## PtSeTe (C2/m)
DFT-HSE06 results
density of states within about 0.4 eV of the Fermi level: 0.257 states/eV per atom

## KRbLiHgF6 (F-43m)
DFT (LDA) results
density of states within about 0.4 eV of the Fermi level: 0.452 states/eV per atom
shear modulus (Hill average): 26.51 GPa
Young's modulus (Hill average): 69.54 GPa
highest zone-centre vibration of the computed cell: 477.6 cm⁻¹
Poisson's ratio (Hill average): 0.312
longitudinal speed of sound in a polycrystal: 4.250 km/s

## AuPb3 (I-42m), silicon substitutional on lead (2-fold site), 8.33% Si
MN15-L results
density of states within about 0.4 eV of the Fermi level: 0.453 states/eV per atom

## Ge3Si2C (P3m1), -1.5% uniaxial strain along [0001]
DFT-r2SCAN results
density of states within about 0.4 eV of the Fermi level: 0.103 states/eV per atom
energy relative to the unstrained cell: 3.107 meV/atom
uniaxial stress, positive in tension: -3.695 GPa

## TaNbN2 (P-6)
DFT-r2SCAN results
density of states within about 0.4 eV of the Fermi level: 0.147 states/eV per atom

## Ba2ZnAgPb2 (C2/m)
DFT (LDA) results
density of states within about 0.4 eV of the Fermi level: 0.698 states/eV per atom

## Pd3In7 (Im-3m), arsenic substitutional on palladium, 1 in 12
optPBE-vdW results
remark: doubtful
density of states within about 0.4 eV of the Fermi level: 0.273 states/eV per atom

## V4Mo3Co (P4/mmm), tungsten substitutional on molybdenum (8-fold site), 1 in 12
r²SCAN+rVV10 results
density of states within about 0.4 eV of the Fermi level: 0.795 states/eV per atom
spin polarisation near the Fermi level: 20.78 %
net spin moment of the cell: 5.697 μB
largest spin moment on one atom: 1.518 μB

## ZrCuGa (Imm2)
DFT-PBEsol results
density of states within about 0.4 eV of the Fermi level: 0.642 states/eV per atom

## Ti4CdAu (P4/mmm), 1 + 1 superlattice
DFT-r2SCAN results
density of states within about 0.4 eV of the Fermi level: 0.760 states/eV per atom

## Hf4Zr4C7N (Cm)
DFT-PBEsol results
density of states within about 0.4 eV of the Fermi level: 0.175 states/eV per atom

## NaLaNiCuAs2 (P-6m2), +0.8% biaxial strain in the (0001) plane
DFT-r2SCAN results
density of states within about 0.4 eV of the Fermi level: 0.524 states/eV per atom
energy relative to the unstrained cell: 1.606 meV/atom
mean in-plane stress, positive in tension: 1.554 GPa

## HfNbTaTiC4 (P-1), -0.8% biaxial strain in the (100) plane
DFT-HSE06 results
density of states within about 0.4 eV of the Fermi level: 0.226 states/eV per atom
energy relative to the unstrained cell: 2.961 meV/atom
mean in-plane stress, positive in tension: -5.365 GPa

## VMo2TaSe8 (P3m1), +0.75% uniaxial strain along [11-20]
DFT (LDA) results
density of states within about 0.4 eV of the Fermi level: 0.329 states/eV per atom
spin polarisation near the Fermi level: -9.13 %
largest spin moment on one atom: 0.871 μB

## TiTa5NiPt (Pmm2)
DFT-r2SCAN results
density of states within about 0.4 eV of the Fermi level: 0.712 states/eV per atom
shear modulus (Hill average): 109.5 GPa
Young's modulus (Hill average): 281.2 GPa
energy of mixing from TiTa5Pt2 and TiTa5Ni2 in the P-4m2 structure: 2.979 meV/atom
Poisson's ratio (Hill average): 0.284
longitudinal speed of sound in a polycrystal: 4.894 km/s

## VPt2Pd (P4/mmm), neutral missing palladium atom, 32-atom cell
DFT-HSE06 results
density of states within about 0.4 eV of the Fermi level: 0.513 states/eV per atom
spin polarisation near the Fermi level: 36.24 %
net spin moment of the cell: 12.1 μB
largest spin moment on one atom: 2.034 μB

## IrPt5 (P2/m)
DFT (LDA) results
density of states within about 0.4 eV of the Fermi level: 1.405 states/eV per atom

## Ti8MoRh23 (P4/mmm)
DFT-HSE06 results
density of states within about 0.4 eV of the Fermi level: 0.548 states/eV per atom

## Ti5Mo2C7 (R-3m)
DFT (LDA) results
density of states within about 0.4 eV of the Fermi level: 0.292 states/eV per atom

## Ba8Sb5Te (I-4)
DFT-r2SCAN results
density of states within about 0.4 eV of the Fermi level: 0.755 states/eV per atom

## TaNbRu2Co2Pt2 (Pmmm), 1 + 1 superlattice
DFT-r2SCAN results
density of states within about 0.4 eV of the Fermi level: 0.670 states/eV per atom

## 4H(a)-tantalum(IV) selenide, +3% biaxial strain in the (0001) plane
r²SCAN+rVV10 results
density of states within about 0.4 eV of the Fermi level: 0.678 states/eV per atom

## NpCu2Ge2 (I4/mmm), Ag substituting for Cu, 1 in 10
DFT-PBEsol results
density of states within about 0.4 eV of the Fermi level: 1.441 states/eV per atom
spin polarisation near the Fermi level: 82.09 %
net spin moment of the cell: 19.53 μB
largest spin moment on one atom: 3.553 μB

## 2H-niobium(IV) sulfide
TPSS results
density of states within about 0.4 eV of the Fermi level: 0.708 states/eV per atom